Computed values

According to DFT (r2SCAN), Al2MoO6 (P4_2/mnm, tetragonal) has a vibrational free energy (50 K) of 83 meV/atom, a vibrational free energy (100 K) of 82 meV/atom, a vibrational free energy (200 K) of 78 meV/atom, a vibrational free energy (298 K) of 67 meV/atom, a vibrational free energy (600 K) of 1 meV/atom and a vibrational free energy (1000 K) of -139 meV/atom.
According to r²SCAN+rVV10, CsAgBr2 (Cmcm) has a vibrational free energy (50 K) of 11 meV/atom, a vibrational free energy (100 K) of 0.0 meV/atom, a vibrational free energy (200 K) of -38 meV/atom, a vibrational free energy (298 K) of -88 meV/atom, a vibrational free energy (600 K) of -286 meV/atom and a vibrational free energy (1000 K) of -609 meV/atom.
According to r²SCAN+rVV10, Tl2GeSe3 (P-1) has a vibrational free energy (50 K) of 17 meV/atom, a vibrational free energy (100 K) of 6 meV/atom, a vibrational free energy (200 K) of -29 meV/atom, a vibrational free energy (298 K) of -75 meV/atom, a vibrational free energy (600 K) of -262 meV/atom and a vibrational free energy (1000 K) of -569 meV/atom.
According to DFT (r2SCAN), Ca3BiO6 (R-3, rhombohedral) has a vibrational free energy (50 K) of 52 meV/atom, a vibrational free energy (100 K) of 51 meV/atom, a vibrational free energy (200 K) of 40 meV/atom, a vibrational free energy (298 K) of 20 meV/atom, a vibrational free energy (600 K) of -79 meV/atom and a vibrational free energy (1000 K) of -267 meV/atom.